First-principles data

Crystal & Space group & Functional & Result \\
\hline
Sc2FeRh5B2 (scandium iron rhodium boride) & P4/mbm, tetragonal & DFT (PBEsol) & plasma frequency of the majority-spin carriers 2.5 eV; Fermi-level DOS of majority-spin electrons 0.21 per eV per atom; electron-phonon coupling strength in the majority-spin channel 0.31; λtr (majority spin) 0.32; minority-spin plasma energy 1.9 eV; minority-spin density of states at the Fermi level 0.25 per eV per atom \\
AlB2 (aluminum diboride) & P6/mmm, hexagonal & r2SCAN meta-GGA & ħω_p,a 8.4 eV; c-axis plasma frequency 10 eV \\